Computed values

Formula & Symmetry & Method & Strongest infrared line wavenumber [cm-1] & I_IR of the strongest band [km/mol] & Total infrared absorption intensity [km/mol] & Highest polar longitudinal optical phonon frequency [cm-1] \\
\hline
quadruple perovskite SmCu₃Fe₄O₁₂ & - & r²SCAN+U and HSE06 & 490 & 11507 & 19351 & 652 \\
strontium thulium tantalum oxide (Sr₂TmTaO₆) & No. 14 & r²SCAN & 257 & 1298 & 10730 & 707 \\
NaMn(SCN)3·3H2O & P-3 & r²SCAN+rVV10 and HSE06 & 2103 & 4371 & 12863 & 3707 \\
HoWO₄Cl & No. 12 & r²SCAN & 788 & 1323 & 4828 & 1009 \\
strontium calcium tin oxide (SrCaSn₂O₆) & No. 26 & r²SCAN & 619 & 860 & 7392 & 735 \\
half-Heusler CePdBi & - & r²SCAN+rVV10 and HSE06 & 133 & 196 & 196 & 142 \\
magnesium tin oxide (MgSn₂O₃) & No. 62 & r²SCAN & 395 & 987 & 5139 & 585 \\
BiGeF₅ & No. 1 & r²SCAN & 343 & 229 & 2841 & 576 \\
calcium tin nitride (CaSn₂N₂) & No. 166 & r²SCAN+rVV10 and r²SCAN & 351 & 4128 & 5568 & 573 \\
K₂NaCuF₆ elpasolite & - & r²SCAN and HSE06 & 509 & 891 & 1597 & 561 \\
VP₂O₆ & No. 15 & r²SCAN+U and HSE06 & 882 & 1503 & 6865 & 1355 \\
Cs₃AsO₄ & No. 62 & r²SCAN & 778 & 586 & 2930 & 816 \\
Sr₂Cu₂CoO₂Se₂ & No. 139 & r²SCAN and PBEsol+U & 287 & 1697 & 4013 & 518 \\
orthorhombic CuGeO3 & Pmma & r²SCAN+rVV10 and HSE06 & 532 & 612 & 2495 & 858 \\
ZnAl₂SeS₃ & No. 1 & r²SCAN & 440 & 520 & 2758 & 495 \\
half-Heusler ZrPtSn & - & r²SCAN & 191 & 257 & 498 & 206 \\